Computed values

AlBeCo (space group P4/nmm, tetragonal) by r2SCAN, from the Fermi surface => directionally averaged Drude plasma energy 3.36 eV